Calculated properties

When the (110) facet of La2MgCa [P4/mmm] (d_slab = 14.1 Å) is calculated with HSE03+SOC (remark: doubtful: it includes the strain energy of another functional's geometry), the E_surf is 0.7 J/m².
We ran TPSS on ordered In0.4Al0.6P [I-4m2] and found that its calculated band gap E_g is 1.6 eV.
When AcNaFr2I6 [Fm-3m] is calculated with r²SCAN+rVV10, the electron effective mass m_n* (density of states) is 0.58 m₀, the electron effective density of states (Nc) at 300 K is 1.1e+19 cm^-3, the spacing of the two lowest CBs is 0.01 eV, the m_h is 1.5 m₀, the density-of-states mass m_d* for holes is 6.0 m₀ and the N_v at 300 K is 3.6e+20 cm^-3.
When O on F's site in Ba(PF6)F [P-1] (site 2i at 0.4 0.69 0.25) is calculated with r²SCAN with HSE06 band edges, the zero-phonon energy for electron capture at a centre of charge 0 is 5.69 eV, the average phonon energy ⟨ħω⟩ for electron trapping at a defect of charge 0 is 70 meV, the emission peak energy for radiative electron capture in charge state 0 is 3.34 eV and the FWHM at 300 K of the luminescence from electron capture by a centre of charge 0 is 1.02 eV.
When LiCaSb [I4/mmm] is calculated with PET-OMAD-S (machine-learned potential), the formation energy from the elements is -0.8 eV per atom.
We ran MS-B86bl on Na2InBiIBr5 [P1] (remark: doubtful) and found that its m_e* is 0.66 m₀.
When Sn2InNi3 [P6/mmm] is calculated with PBEsol, the second-order elastic constant C33 is 247.3 GPa, the second-order elastic constant C44 is 56.07 GPa, the isotropic Poisson ratio (VRH) is 0.302, the polycrystalline longitudinal elastic wave velocity v_l is 4.851 km s⁻¹, the v_t (polycrystal) is 2.582 km s⁻¹ and the elastic Debye temperature θ_D is 335.5 K.
We ran r²SCAN+rVV10 and r²SCAN on CaPS4 [P-1] and found that its α_e is 2.20, its electron polaron stabilization energy is 79 meV, its electron polaron effective mass is 2.7 m₀ and its effective longitudinal optical phonon frequency is 35 meV.